Simulation summary

- C₁₃H₁₂Br₂N₂Zn in P1̄, triclinic: r²SCAN+rVV10 nearest-neighbour H–C distance 1.08 Å, nearest-neighbour N–C distance 1.29 Å, shortest C–C bond length 1.38 Å, nearest-neighbour N–Zn distance 2.05 Å, nearest-neighbour Zn–Br distance 2.35 Å
- rhombohedral RbPrSe₂(0001) grown on orthorhombic DyCl₃(010): r²SCAN+rVV10 with HSE06 band edges (remark: 4f levels left out) valence-band offset (RbPrSe₂ minus DyCl₃) 4.30 eV, conduction-band offset (RbPrSe₂ minus DyCl₃) 2.03 eV
- CaV2In4 in I4/mmm, on the lattice of CaTi2In4: r²SCAN+rVV10 DOS within ~0.2 eV of EF 0.651 states/eV per atom, spin polarization near EF -1.47 %, largest single-site spin moment (m_max) 2.355 Bohr magnetons
- Mn₅Co in Cmmm, orthorhombic: r²SCAN+SOC MAE per unit volume 0.23 MJ/m³, magneto-crystalline anisotropy energy E_MCA 0.020 meV per magnetic atom
- beta-UNiO₄, neutral O vacancy (V_{O}) (next to 1 Ni and 2 U), 24-atom supercell: DFT (PBEsol) total spin moment per cell 6.002 Bohr magnetons, largest single-site spin moment (m_max) 1.386 Bohr magnetons
- Ti₂ZnN in Cmcm, orthorhombic: r2SCAN meta-GGA average volume per atom 13 Å^3/atom
- Sr₂CuZn₂P₃ in P6₃/mmc, hexagonal: r²SCAN+SOC (remark: The undoped crystal's own electrons and holes change the coefficient by 10 μV/K or more up to 10¹⁹ per cm³ at 600 K and up to 10²⁰ at 900 K, and the second set's often at heavier doping and lower temperature too. Those values hang on the gap, and on giving electrons and holes the same relaxation time. r2SCAN usually makes a gap too narrow. HSE06 gives these bands a gap of 0.81 eV) intrinsic electrical conductivity in the a direction divided by the relaxation time at 300 K 0.0035 ×10¹⁸ per Ω m s, intrinsic electrical conductivity in the a direction divided by the relaxation time at 600 K 0.34 ×10¹⁸ per Ω m s, intrinsic electrical conductivity in the a direction divided by the relaxation time at 900 K 2.1 ×10¹⁸ per Ω m s
- natisite-type Li₂VSiO₅: HSE06 hybrid DFT calculated smallest direct band-gap energy Eg,dir 4.05 eV